Formula & Symmetry & Case & Theory & Remark & Result & experimental value \\
\hline
Bi$_{2}$MgTeO$_{6}$ & R-3 & - & r²SCAN & - & formation energy -1.39 eV/atom & - \\
Al3N2P & P3m1 & - & PBEsol & - & θ$_{D}$ from the mean sound velocity 608.7 K & - \\
LiPd3Al6 & P-3m1 & - & r²SCAN & - & formation energy -0.65 eV/atom & - \\
LaHSe & P6$_{3}$/mmc & - & HSEsol & - & magnetic moment 0.00 Bohr magnetons per atom & - \\
LiBa$_{2}$YPb$_{2}$ & P-4m2 & - & PBE & - & formation energy -0.55 eV/atom & - \\
Li$_{2}$AgAl$_{5}$ & P4/mmm & - & r²SCAN & - & formation energy -0.07 eV/atom & - \\
KTaS$_{2}$ & P6$_{3}$/mmc & - & r²SCAN & - & formation energy -1.33 eV/atom & - \\
WNbGeSi3 & P4mm & - & PBEsol & without LO-TO splitting & highest-frequency Γ mode without LO–TO splitting 407 1/cm & - \\
ε-tantalum mononitride & P-62m & - & r²SCAN+rVV10 & - & formation energy -1.43 eV/atom & TaN (phase not stated): formation enthalpy -252.3 kJ/mol (298 K) \\
TaWN & P3m1 & - & PBEsol & - & θ$_{D}$ from the mean sound velocity 356.4 K & - \\
Y$_{4}$CdCl$_{12}$ & C2/m & - & r²SCAN+rVV10 with independent particles and HSE06's gap & - & ion-clamped dielectric constant within the independent-particle approximation (IPA) 4.38; polarization anisotropy of the absorption onset 0.23 eV; theoretical maximum solar cell efficiency for a film 500 nm thick 11.2 %; optical absorption coefficient α at 589 nm 3.16 per μm & - \\
Mg5InGa & Ima2 & - & r²SCAN & - & atomic volume 21.5 Å3/atom & - \\
ZrTiSn$_{2}$S$_{8}$ & P2 & nanosheet, 2 monolayers & LDA & - & cleaving energy 0.24 J m⁻² & - \\
Sr$_{3}$Au$_{2}$O$_{6}$ & Pmmm & - & HSE06 & - & calculated E$_{g}$^dir 3.44 eV & - \\
NaSnSb & P63mc & - & r²SCAN & - & atomic volume 31.8 Å3/atom & - \\
WMnB$_{2}$ & Pmc2$_{1}$ & - & PBE & - & highest magnetic moment on any atom 1.85 μ_B; saturation magnetization 0.00 T; Fermi-level spin polarization magnitude 0.0 %; energy of the lowest non-ferromagnetic order relative to the ferromagnetic state -4 meV per magnetic atom & - \\
InAlSb$_{2}$ & P-4m2 & strained +4.5% in shear between [001] and [110] & LDA & - & m$_{h}$* (harmonic average over directions) 0.099 mₑ; E$_{strain}$ 6.512 meV atom⁻¹; shearing stress (τ) 1.494 GPa & - \\
RuIr3 & Pm-3m & - & PET-OMAD-S (machine-learned potential) & - & shear sound speed (polycrystalline) 3.601 km s⁻¹; θ$_{D}$ from the mean sound velocity 493.5 K & - \\
Rb2OsNbO6 & Fm-3m & - & r²SCAN & - & atomic volume 12.7 Å3/atom & - \\
Ra$_{2}$AuAs & Fm-3m & - & HSE06 & - & calculated energy gap 1.01 eV & - \\
Ag$_{3}$CuF$_{6}$ & R-3 & - & r²SCAN+rVV10 & - & atomic volume 12.9 Å3/atom & - \\
YLuO3 & P3m1 & +1.5% biaxial strain in the (0001) plane & PBE & - & static dielectric constant κ 23.8 & - \\
CaSi2CN2 & Cc & - & r²SCAN & - & magnetic moment 0.00 Bohr magnetons per atom & - \\
GaBP$_{2}$ & P3m1 & +2.4% isotropic strain within the (0001) plane & PET-OMat-S (machine-learned potential) & - & atomic volume 16.7 Å3/atom & - \\